{"compound": "CsMnPaSe3", "space_group": "Cmcm", "method": "r2SCAN+rVV10", "E_hull [meV per atom]": 6, "crystal binding energy relative to isolated atoms [eV/atom]": 4.61, "DOS at the Fermi level [per eV per atom]": 0.13, "unrenormalised electronic heat capacity coefficient [mJ/(mol K²)]": 1.86, "crystal density [g cm⁻³]": 6.03, "E_form (SOC) [eV/atom]": -1.410}
{"compound": "MoP2", "space_group": "C2/m", "method": "PBEsol+DMFT", "electronic specific heat coefficient [mJ/(mol K²)]": 1.785}
{"compound": "Ta2V3CN4", "space_group": "P3m1", "method": "PBEsol+DMFT", "electronic specific heat coefficient [mJ/(mol K²)]": 10.87}
{"compound": "Y3Au8Al3", "space_group": "C2/m", "method": "r²SCAN", "E_hull [meV per atom]": 5, "crystal binding energy relative to isolated atoms [eV/atom]": 4.37, "DOS at the Fermi level [per eV per atom]": 0.40, "unrenormalised electronic heat capacity coefficient [mJ/(mol K²)]": 13.2, "crystal density [g cm⁻³]": 11.67, "E_form (SOC) [eV/atom]": -0.795}
{"compound": "Sc2FeGaC", "space_group": "P4/mmm", "method": "PBEsol+DMFT", "electronic specific heat coefficient [mJ/(mol K²)]": 10.785}
{"compound": "amorphous 46Ta2O5·54TiO2", "method": "r2SCAN+rVV10", "remark": "a learned potential made the glass", "phonon entropy Sph (T = 300 K) [k_B per atom]": 2.33, "zero point energy EZP [meV per atom]": 72.8}
{"compound": "AuNiBi2", "space_group": "P-3m1", "method": "PBEsol+DMFT", "electronic specific heat coefficient [mJ/(mol K²)]": 5.140}
{"compound": "Sc3RhGaAl2Si2", "space_group": "Amm2", "method": "r²SCAN", "E_hull [meV per atom]": 0.0, "crystal binding energy relative to isolated atoms [eV/atom]": 4.98, "DOS at the Fermi level [per eV per atom]": 0.30, "unrenormalised electronic heat capacity coefficient [mJ/(mol K²)]": 6.39, "crystal density [g cm⁻³]": 4.57}
{"compound": "Y7C3OI6", "space_group": "Pmma", "method": "r2SCAN+rVV10", "E_hull [meV per atom]": 0.0, "crystal binding energy relative to isolated atoms [eV/atom]": 5.32, "DOS at the Fermi level [per eV per atom]": 0.24, "unrenormalised electronic heat capacity coefficient [mJ/(mol K²)]": 9.5, "crystal density [g cm⁻³]": 5.10, "E_form (SOC) [eV/atom]": -1.482}
{"compound": "MgZrPdGa", "space_group": "F-43m", "method": "PBEsol+DMFT", "electronic specific heat coefficient [mJ/(mol K²)]": 3.696}
{"compound": "Ba3AlSb3", "space_group": "Cmce", "method": "r2SCAN+rVV10", "lattice vibrational entropy at 50 K [J/(mol K)]": 63.0, "lattice vibrational entropy at 100 K [J/(mol K)]": 146.3, "lattice vibrational entropy at 200 K [J/(mol K)]": 252.7, "lattice vibrational entropy at 298 K [J/(mol K)]": 319.2, "lattice vibrational entropy at 600 K [J/(mol K)]": 439.6, "lattice vibrational entropy at 1000 K [J/(mol K)]": 527.8}
{"compound": "NiPtSn2", "space_group": "P-3m1", "method": "PBEsol+DMFT at 600 K with a fixed double counting", "share of the density of states projected onto magnetic ions at the poorer gap edge in dynamical mean-field theory (0 if there is no gap or a wide band sets it) [%]": 0.00, "electronic heat capacity coefficient by DMFT [mJ/(mol K²)]": 4.56}
{"compound": "NaGaCr2O8", "space_group": "C2/m", "method": "r²SCAN", "lattice vibrational entropy at 50 K [J/(mol K)]": 18, "lattice vibrational entropy at 100 K [J/(mol K)]": 64, "lattice vibrational entropy at 200 K [J/(mol K)]": 158, "lattice vibrational entropy at 298 K [J/(mol K)]": 238, "lattice vibrational entropy at 600 K [J/(mol K)]": 408, "lattice vibrational entropy at 1000 K [J/(mol K)]": 551}
{"compound": "La3MnGa5O14", "space_group": "P321", "method": "r2SCAN+U", "CV at 50 K [J/(mol K)]": 80, "CV at 100 K [J/(mol K)]": 200, "CV at 200 K [J/(mol K)]": 354, "CV at 298 K [J/(mol K)]": 439, "CV at 600 K [J/(mol K)]": 531, "CV at 1000 K [J/(mol K)]": 557}
{"compound": "Y3AlSi2", "space_group": "Pnma", "method": "r²SCAN", "E_hull [meV per atom]": 64, "crystal binding energy relative to isolated atoms [eV/atom]": 4.94, "DOS at the Fermi level [per eV per atom]": 0.44, "unrenormalised electronic heat capacity coefficient [mJ/(mol K²)]": 6.24, "crystal density [g cm⁻³]": 4.20}
{"compound": "K2S3O6", "space_group": "Pnma", "method": "r²SCAN", "lattice vibrational entropy at 50 K [J/(mol K)]": 44, "lattice vibrational entropy at 100 K [J/(mol K)]": 109, "lattice vibrational entropy at 200 K [J/(mol K)]": 208, "lattice vibrational entropy at 298 K [J/(mol K)]": 280, "lattice vibrational entropy at 600 K [J/(mol K)]": 434, "lattice vibrational entropy at 1000 K [J/(mol K)]": 563}
{"compound": "Rh2ZnGe", "space_group": "Fm-3m", "method": "PBEsol+DMFT", "electronic specific heat coefficient [mJ/(mol K²)]": 4.108}
{"compound": "Sc4Sb3As", "space_group": "Cmmm", "method": "r²SCAN", "E_hull [meV per atom]": 25, "crystal binding energy relative to isolated atoms [eV/atom]": 4.54, "DOS at the Fermi level [per eV per atom]": 0.14, "unrenormalised electronic heat capacity coefficient [mJ/(mol K²)]": 2.72, "crystal density [g cm⁻³]": 5.32, "E_form (SOC) [eV/atom]": -1.215}
{"compound": "GaAlTiO5", "space_group": "Amm2", "method": "a learned potential, harmonic, on a structure that the potential relaxed and DFT didn't", "ω_upper/ω_lower of the lowest phonon gap (MLIP, 1 if none)": 1.02, "ZPE (MLIP) [meV per atom]": 79.7, "vibrational entropy at 298 K by a learned potential [J/(mol K)]": 119.2}
{"compound": "V2MnCo3Si2", "space_group": "Pn-3m", "system": "double counting: fixed, bands: pbesol, kelvin: 600", "method": "PBEsol+DMFT at 600 K with a fixed double counting", "share of the density of states projected onto magnetic ions at the poorer gap edge in dynamical mean-field theory (0 if there is no gap or a wide band sets it) [%]": 0.00, "electronic heat capacity coefficient by DMFT [mJ/(mol K²)]": 48}
{"compound": "ZrCoPtZn", "space_group": "F-43m", "method": "PBEsol+DMFT", "electronic specific heat coefficient [mJ/(mol K²)]": 25.532}
{"compound": "HgIr2Se4", "space_group": "Fd-3m", "method": "r2SCAN, harmonic, at constant volume", "molar heat capacity at constant volume at 298 K (harmonic, r²SCAN) [J/(mol K)]": 164.5}
{"compound": "CuIn3Sn", "space_group": "C2/m", "method": "r²SCAN", "E_hull [meV per atom]": 92, "crystal binding energy relative to isolated atoms [eV/atom]": 2.83, "DOS at the Fermi level [per eV per atom]": 0.36, "unrenormalised electronic heat capacity coefficient [mJ/(mol K²)]": 4.30, "crystal density [g cm⁻³]": 7.47, "E_form (SOC) [eV/atom]": 0.045}
{"compound": "KPt4Ge2", "space_group": "P42/mnm", "method": "r2SCAN, harmonic, at constant volume", "molar heat capacity at constant volume at 298 K (harmonic, r²SCAN) [J/(mol K)]": 168.0}